1. LaCdAsO in P4/nmm, carriers: holes: a model fitted to full electron-phonon transport (PBEsol, on bands fitted to HSE06's, with spin-orbit coupling) optimised power factor S²σ for hole doping (directional mean, model calibrated on full matrix elements) 4.0 μW/(cm K²)
2. SrZnOTe in P63mc, carriers: holes: a model fitted to full electron-phonon transport (PBEsol, on bands fitted to HSE06's, with spin-orbit coupling) optimised power factor S²σ for hole doping (directional mean, model calibrated on full matrix elements) 4.1 μW/(cm K²)